First-principles data

- D03 TaW$_{3}$: the bands' velocities (r2SCAN, with PBEsol's spin-orbit correction) plasma energy in r2SCAN, with any correction for spin-orbit coupling 6.60 eV